Computed values

NiFe2I6Br2 (#147)
functional: r2SCAN+U+rVV10
unsigned quadrupole coupling constant (QCC) of Br: 158 MHz
highest nuclear quadrupole resonance frequency of bromine: 78.9 MHz

Ba2SrMoO6 (#12)
functional: DFT (r2SCAN)
unsigned quadrupole coupling constant (QCC) of Sr: 20.5 MHz
highest nuclear quadrupole resonance frequency of strontium: 3.34 MHz
principal EFG component V_zz at the Mo site: 0.82 ×10²¹ V/m²
EFG asymmetry (Mo): 0.78
unsigned quadrupole coupling constant (QCC) of Mo: 0.434 MHz
highest nuclear quadrupole resonance frequency of molybdenum: 0.119 MHz